Computed values

Crystal; Symmetry; Theory; Re(ε) at 633 nm; Dielectric loss factor ε″ at 633 nm wavelength
ZrNiP; P63/mmc; r2SCAN; 6.0; 15
tetragonal Y2NiGa; P4/mmm; r2SCAN; 0.97; 18
TiNiP; P21/m; r2SCAN; 7.8; 23
orthorhombic Ru6Ga5Al; Cmmm; r2SCAN; -0.77; 3.8
Mg3PtAl3Sn2; P-62m; r2SCAN; 8.3; 42
La2Ni4PtSb3; P-4m2; r2SCAN; -0.20; 15
ScRhIn2; I4/mmm; r2SCAN; -8.9; 26
Y6PtAs2Te3; C2/m; r2SCAN+rVV10; 5.8; 4.5
rhombohedral PtAu; R-3m; r2SCAN; -11; 21
tetragonal Ba2RhPd3Sb4; P-4m2; r2SCAN; -3.6; 9.4
cubic NiCuAl2; Fm-3m; r2SCAN; 8.3; 26
rhombohedral Th3Pt4; R-3; r2SCAN; -0.74; 17
MnIrPd6; Fm-3m; r2SCAN; -14; 16
orthorhombic Ti3Ni4P4; Immm; r2SCAN; 6.6; 21
Mg12In3Bi; P4/mmm; r2SCAN; -26; 22
Mg2Ni7Al12; P-6; r2SCAN; -3.2; 20
monoclinic Sc5NbC4; C2/m; r2SCAN; -1.1; 15
monoclinic Sr2Pd3Sb2; C2/m; r2SCAN; 1.2; 12
orthorhombic Sr3In8Al3; Immm; r2SCAN; -10; 29
Sc3C2; R-3m; r2SCAN+rVV10; 8.6; 13
orthorhombic ZrWGe; Pnma; r2SCAN; 5.3; 20
TaS2; R-3m; r2SCAN+rVV10; -1.5; 7.9
orthorhombic nickel monoaluminide; Pmmn; r2SCAN; 0.72; 11
orthorhombic Y2GaSi2; Immm; r2SCAN; 3.1; 21